Computed values

formula, symmetry, case, theory, remark, result
C10H8Br4N2Pt, Pc, -, HSE06, -, theoretical Eg (direct) 3.11 eV; theoretical band gap including spin-orbit coupling 2.98 eV; theoretical minimum direct band gap with spin-orbit coupling 3.07 eV
W-Mo compound W5Mo4, C2/m, -, r²SCAN, -, lattice parameter a 9.994 Å; lattice parameter b 3.159 Å; unit cell dimension c 9.487 Å; ρ 15.23 g/cm^3; nearest-neighbor distance averaged over all atoms 2.735 Å; conventional-cell β 108.5 °
Yb-Mg-Sn compound YbMgSn, P-62m, -, r²SCAN, -, 5d orbital population per Yb atom (occupied states) 1.9; EF-referenced center of mass of the occupied Yb 5d partial DOS -3.31 eV; 4f orbital population per Yb atom (occupied states) 13.8; EF-referenced center of mass of the occupied Yb 4f partial DOS -0.30 eV; 5s orbital population per Sn atom (occupied states) 1.3; EF-referenced center of mass of the occupied Sn 5s partial DOS -7.94 eV
Ca-Hf-Ir compound CaHf4Ir5, P4/mmm, -, r²SCAN, -, hyperbolic bandwidth 0.00 eV; interband ε2 averaged over 800–2500 nm 41
C6H13Cl2NO5, P21, -, r2SCAN+rVV10, -, average Bader volume of C 6.5 Å^3; average Bader volume of H 4.1 Å^3; average Bader volume of O 15.7 Å^3; average Bader volume of N 12.4 Å^3; average Bader volume of Cl 29.9 Å^3
Sc-Ni compound Sc7Ni3, P63mc, -, r²SCAN, -, average Bader volume of Sc 15.5 Å^3; average Bader volume of Ni 30.2 Å^3
Mg3Ru2ZnSn3, P-62m, -, r²SCAN, -, Ru quadrupolar coupling constant CQ (absolute value) 82.2 MHz; highest Ru NQR frequency 24.7 MHz; EFG Vzz (Zn) 1.98 ×10²¹ V/m²; ηQ(Zn) 0.00; Zn quadrupolar coupling constant CQ (absolute value) 5.85 MHz; highest Zn NQR frequency 1.76 MHz
La3Ag2Zn7, R-3m, -, r²SCAN, -, ε1 at 633 nm -7.1; Im(ε) at 633 nm 19
Pd-Au-Bi compound PdAuBi2, P-3m1, -, r²SCAN, -, average Bader volume of Pd 19.5 Å^3; average Bader volume of Au 24.3 Å^3; average Bader volume of Bi 26.5 Å^3
barium gallium oxide (Ba4Ga2O7), P21/c, -, r²SCAN, -, formation energy per atom -2.7 eV per atom
cesium thallium vanadium iodide (Cs2TlVI6), C2/m, -, HSE06, -, theoretical band gap 1.9 eV
Cu2ZnSnSe3S, P1, "H interstitial defect (H_i), growth conditions giving the lowest defect formation energy", r2SCAN with HSE06 band edges, -, E_form (EF at midgap) 1.47 eV
lanthanum gallium carbide (La3GaC), C2/m, -, r²SCAN, -, shear modulus 17.7 GPa; modulus of elasticity 45.6 GPa; Poisson's ratio σ 0.29; ρ 6.08 g/cm^3; K 31.6 GPa; universal anisotropy index A^U 1.8
La-Y-Bi compound La5YBi6, C2/m, -, r2SCAN+rVV10, -, 6p orbital population per Bi atom (occupied states) 3.7; EF-referenced center of mass of the occupied Bi 6p partial DOS -1.79 eV
In2AlGaNSb3, Pmm2, -, r2SCAN+SOC, doubtful: the cell and its end members may not have kept one structure, mixing enthalpy with respect to Pmm2 In2Al2NSb3 and Pmm2 In2Ga2NSb3 37.19 meV/atom
calcium lanthanum bismuth nitride (CaLa2BiN), P4/mmm, -, r2SCAN+rVV10, -, density of states at the Fermi level with spin-orbit coupling 0.64 per eV per atom
Sr3FeScO6, R-3c, at 600 K, r2SCAN+U, -, median mean free path of heat carriers 8.0 nm; median heat-carrier speed 3.3 km/s; κ-weighted median phonon relaxation time 2.3 ps
Na2Rh2GeO6, C2/m, -, r²SCAN, -, energy above the hull (EAH) 0.0 meV/atom; cohesive energy Ec 4.59 eV per atom; ρ 5.56 g/cm^3
Fe-Os-Al compound FeOs4Al3, P4/mmm, -, r²SCAN, -, net spin moment 0.0 μB/atom
C6H8MnN10O2, Aea2, -, r2SCAN+rVV10, -, centroid of the Mn-projected phonon DOS 183 1/cm; centroid of the C-projected phonon DOS 899 1/cm; centroid of the O-projected phonon DOS 503 1/cm; centroid of the N-projected phonon DOS 724 1/cm; centroid of the H-projected phonon DOS 1659 1/cm
calcium silver zinc silicide (CaAgZnSi2), C2, -, r²SCAN, -, ρ 4.859 g/cm^3; nearest-neighbor distance averaged over all atoms 2.577 Å; lattice parameter a 5.940 Å; lattice parameter b 17.77 Å; unit cell dimension c 6.014 Å; conventional-cell β 119.5 °
CsMo3Br3Cl4, P-31c, -, r2SCAN+U+rVV10, -, shear modulus 6.7 GPa; modulus of elasticity 17.3 GPa; Poisson's ratio σ 0.30; ρ 4.17 g/cm^3; K 14.7 GPa; universal anisotropy index A^U 1.6
palmierite-type Ba3Nb2O8, -, n-type carriers, r2SCAN + SOC, -, absolute Seebeck coefficient S(T = 900 K) at doping level N = 1e+18 cm⁻³ -757 μV/K; absolute Seebeck coefficient S(T = 900 K) at doping level N = 1e+19 cm⁻³ -560 μV/K; absolute Seebeck coefficient S(T = 900 K) at doping level N = 1e+20 cm⁻³ -366 μV/K; absolute Seebeck coefficient S(T = 900 K) at doping level N = 1e+21 cm⁻³ -186 μV/K
indium tungsten oxide (InWO4), Cmmm, -, r2SCAN+U, -, saturation magnetic polarisation Js 0.16 T
BaRhAl4, Pmma, -, r²SCAN, -, average Bader volume of Ba 28.3 Å^3; average Bader volume of Rh 37.5 Å^3; average Bader volume of Al 15.9 Å^3
c-BN (110)–Ti3Cu4 interface, -, -, r2SCAN with HSE06 band edges, this method failed its lab check, Schottky barrier Φn 3.16 eV; Schottky barrier Φp 2.62 eV
CaC2O2N2, R3c, hole transport, HSE06 + SOC, -, absolute Seebeck coefficient S(T = 300 K) at doping level N = 1e+18 cm⁻³ 766 μV/K; absolute Seebeck coefficient S(T = 300 K) at doping level N = 1e+19 cm⁻³ 567 μV/K; absolute Seebeck coefficient S(T = 300 K) at doping level N = 1e+20 cm⁻³ 369 μV/K; absolute Seebeck coefficient S(T = 300 K) at doping level N = 1e+21 cm⁻³ 170 μV/K
Sr2PuBr6, C2/m, -, r2SCAN+rVV10, -, formation energy per atom -2.2 eV per atom
Rb2UOCl5, I4mm, -, r2SCAN+U, -, opposite-spin valence band edge below the VBM 1.06 eV; opposite-spin CBM relative to the overall CBM 0.53 eV
Na3Bi2ScS6, C2/m, -, HSE06, -, theoretical band gap 2.6 eV
In2SnI2Br2, C2/m, -, r2SCAN+rVV10, -, me* 0.55 m0
Zr-Ti-Cu compound ZrTi3Cu2, P4mm, -, r²SCAN, -, DOS at the Fermi level 0.49 per eV per atom